orthorhombic Cu2ZnSiTe2S2 in Fmm2 | r2SCAN meta-GGA | elastic tensor component C44: 38.6 GPa | elastic tensor component C55: 41.6 GPa | elastic tensor component C66: 18.6 GPa
monoclinic Pd2PtSb4 in C2/m | r2SCAN meta-GGA | elastic tensor component C44: 36.4 GPa | elastic tensor component C55: 31.4 GPa | elastic tensor component C66: 38.8 GPa | elastic tensor component C15: -14.1 GPa | elastic tensor component C25: 6.4 GPa | elastic tensor component C35: 10.1 GPa
monoclinic AgBO2 in C2/m | r2SCAN meta-GGA (remark: elastically unstable) | elastic tensor component C11: 93.2 GPa | elastic tensor component C12: 18.2 GPa | elastic tensor component C13: 83.2 GPa | elastic tensor component C22: 281 GPa | elastic tensor component C23: 21.9 GPa | elastic tensor component C33: 155 GPa
monoclinic Ca3Cu3(AsO4)4 in P2_1/c | r2SCAN meta-GGA | elastic tensor component C44: 47.5 GPa | elastic tensor component C55: 36.0 GPa | elastic tensor component C66: 26.8 GPa | elastic tensor component C15: 6.6 GPa | elastic tensor component C25: 2.2 GPa | elastic tensor component C35: -4.7 GPa
hexagonal NbP in P-6m2 | r2SCAN meta-GGA | elastic tensor component C11: 278 GPa | elastic tensor component C12: 112 GPa | elastic tensor component C13: 146 GPa | elastic tensor component C33: 409 GPa | elastic tensor component C44: 184 GPa
rhombohedral Cu6Au in R-3m | r2SCAN meta-GGA (remark: elastically unstable) | elastic tensor component C11: 245 GPa | elastic tensor component C12: 125 GPa | elastic tensor component C13: 108 GPa | elastic tensor component C33: 249 GPa | elastic tensor component C44: 26.8 GPa | elastic tensor component C14: 47.9 GPa
monoclinic Ba2Ag2HfSe5 in C2/m | r2SCAN+rVV10 | elastic tensor component C44: 36.6 GPa | elastic tensor component C55: 29.3 GPa | elastic tensor component C66: 28.5 GPa | elastic tensor component C15: -4.7 GPa | elastic tensor component C25: -3.0 GPa | elastic tensor component C35: 9.7 GPa
orthorhombic MgRh5Al6 in Immm | r2SCAN meta-GGA | elastic tensor component C11: 312 GPa | elastic tensor component C12: 137 GPa | elastic tensor component C13: 81.0 GPa | elastic tensor component C22: 254 GPa | elastic tensor component C23: 140 GPa | elastic tensor component C33: 312 GPa